Simulation summary

With DFT-r2SCAN, we obtain for AgRu(PO4)2 (space group C2/m, No. 12) (at a temperature of 300 K) an ω at 50% κ_ph accumulation of 85 cm⁻¹ and an ω at 90% κ_ph accumulation of 264 cm⁻¹.
With DFT-r2SCAN, we obtain for RbLuBeF6 (space group P2_1/m, No. 11) (at a temperature of 300 K) an ω at 50% κ_ph accumulation of 46 cm⁻¹ and an ω at 90% κ_ph accumulation of 191 cm⁻¹.
With r2SCAN+U, we obtain for MnV2O6 (space group C2/c) (at 600 K) an ω at 50% κ_ph accumulation of 90 cm⁻¹ and an ω at 90% κ_ph accumulation of 754 cm⁻¹.
With r2SCAN+rVV10, we obtain for SbPoCl (space group P6_3mc, No. 186) (at a temperature of 300 K) an ω at 50% κ_ph accumulation of 35 cm⁻¹ and an ω at 90% κ_ph accumulation of 99 cm⁻¹.
Calculations on Ga2P3O9F3 (space group P6_3/m, No. 176) (at a temperature of 300 K) with DFT-r2SCAN yield an ω at 50% κ_ph accumulation of 48 cm⁻¹.
With DFT-r2SCAN, we obtain for SrTeO4 (strontium tellurate) (space group Pbcn, No. 60) (at a temperature of 300 K) an ω at 50% κ_ph accumulation of 48 cm⁻¹ and an ω at 90% κ_ph accumulation of 191 cm⁻¹.
Calculations on Cs2Ba2US6 (space group C2/m, No. 12) (at a temperature of 300 K) with r2SCAN+rVV10 yield an ω at 50% κ_ph accumulation of 33 cm⁻¹ and an ω at 90% κ_ph accumulation of 105 cm⁻¹.
With DFT-r2SCAN, we obtain for NiCrTiS4 (space group Imma, No. 74) (at a temperature of 600 K) an ω at 50% κ_ph accumulation of 52 cm⁻¹ and an ω at 90% κ_ph accumulation of 152 cm⁻¹.
Calculations on VBSe3 (space group R-3) (at 600 K) with r2SCAN+rVV10 yield an ω at 50% κ_ph accumulation of 54 cm⁻¹ and an ω at 90% κ_ph accumulation of 130 cm⁻¹.
Calculations on Mg2HfO4 (space group Fd-3m, No. 227) (at a temperature of 300 K) with DFT-r2SCAN yield an ω at 50% κ_ph accumulation of 65 cm⁻¹ and an ω at 90% κ_ph accumulation of 248 cm⁻¹.
Calculations on B1 barium sulfide (at a temperature of 600 K) with r2SCAN+rVV10 yield an ω at 50% κ_ph accumulation of 36 cm⁻¹ and an ω at 90% κ_ph accumulation of 93 cm⁻¹.
With r2SCAN+U, we obtain for Ag2CuMnO4 (space group P2/m, No. 10) (at a temperature of 600 K) an ω at 50% κ_ph accumulation of 109 cm⁻¹ and an ω at 90% κ_ph accumulation of 308 cm⁻¹.